DFT results

| Compound | Symmetry | Functional | Remark | Result |
|---|---|---|---|---|
| tetragonal InMgNi2 | I4/mmm | SevenNet-l3i5 (machine-learned potential) | - | unit cell volume (Z = 2) 117.7 Å³ |
| orthorhombic GaLiMgO3 | Imm2 | SevenNet-l3i5 (machine-learned potential) | - | unit cell volume 110.2 Å³; number of formula units Z 2 |
| elpasolite Cs2KAlF6 | Fm-3m | r2SCAN0 | - | unit cell volume 687.6 Å³; number of formula units Z 4; volume per atom 17.19 Å³ |
| tetragonal GdO5Yb4 | I4/mmm | r²SCAN | - | unit cell volume 275.0 Å³; number of formula units Z 2 |
| Cs2ZnSnTe4 | I-42m | HSE06 | - | unit cell volume 634.6 Å³; number of formula units Z 2 |
| rhombohedral CY5 | R-3m | PBEsol | - | unit cell volume (hexagonal axes) 481.4 Å³; number of atoms in the cell 18 |
| orthorhombic GaIn3N3Sb | Pmm2 | PBEsol | - | unit cell volume (8 atoms) 140.0 Å³ |
| monoclinic FeGd2LiO6 | P21/c | PBE | - | unit cell volume 221.6 Å³; number of atoms in the cell 20; volume per atom 11.08 Å³ |
| orthorhombic AgC4N3 | Ima2 | MACE-MPA-0+D3(BJ) (machine-learned potential) | doubtful: it relaxed to a cell whose proportions differ from the given one's by over 8% | unit cell volume 478.5 Å³; number of formula units Z 4; volume per atom 14.95 Å³ |
| rhombohedral C6Ge3Si | R3m | vdW-DF2 | - | unit cell volume (hexagonal axes) 366.4 Å³; number of formula units Z 3; volume per atom 12.21 Å³ |
| BaMgPd2 | R-3m | r2SCAN+rVV10+SOC | - | unit cell volume (hexagonal axes, 12 atoms) 295.5 Å³; volume per atom 24.63 Å³ |
| SnSi4C5 | R3m | PET-MAD-S 1.6 (machine-learned potential) | - | unit cell volume (hexagonal axes, 30 atoms) 344.3 Å³ |